Simulation summary

1. CsBi4F13 [I-4]: r²SCAN electron density-of-states effective mass 4.0 m_0, electron effective density of states (Nc) at 300 K 2e+20 per cm³, energy of the next conduction band above the lowest one 0.35 eV, hole eff. mass 7.7 m_0, mdh* 11 m_0, valence band effective density of states Nv at 300 K 9.4e+20 per cm³
2. CaYCuTe2S [Cmcm]: r²SCAN electron density-of-states effective mass 0.57 m_0, electron effective density of states (Nc) at 300 K 1.1e+19 per cm³, energy of the next conduction band above the lowest one 0.46 eV, hole eff. mass 0.62 m_0, mdh* 0.73 m_0, valence band effective density of states Nv at 300 K 1.6e+19 per cm³
3. RbLiSrCl4 [P21/m]: r2SCAN+rVV10 electron density-of-states effective mass 0.45 m_0, electron effective density of states (Nc) at 300 K 7.5e+18 per cm³, energy of the next conduction band above the lowest one 0.87 eV, hole eff. mass 1.6 m_0, mdh* 4.0 m_0, valence band effective density of states Nv at 300 K 2e+20 per cm³
4. FeH6MgRb2 [No. 164]: r²SCAN electron density-of-states effective mass 3.8 m_0, electron effective density of states (Nc) at 300 K 1.9e+20 per cm³, energy of the next conduction band above the lowest one 0.06 eV, hole eff. mass 31 m_0, mdh* 34 m_0, valence band effective density of states Nv at 300 K 5.1e+21 per cm³
5. K4TiS4 [P42/nmc]: r2SCAN+rVV10 electron density-of-states effective mass 6.8 m_0, electron effective density of states (Nc) at 300 K 4.5e+20 per cm³, energy of the next conduction band above the lowest one 0.00 eV, hole eff. mass 4.9 m_0, mdh* 4.4 m_0, valence band effective density of states Nv at 300 K 2.3e+20 per cm³